Within DFT (PBEsol), InGaAl4As6 (C222, orthorhombic) is found to have a volume of the conventional unit cell of 569.7 Å³ and a number of formula units Z of 2.

Within GFN1-xTB (tight binding), Al2PAs (P3m1, trigonal) is found to have a unit-cell volume of 257.8 Å³, a number of formula units Z of 3 and a volume per atom of 21.48 Å³.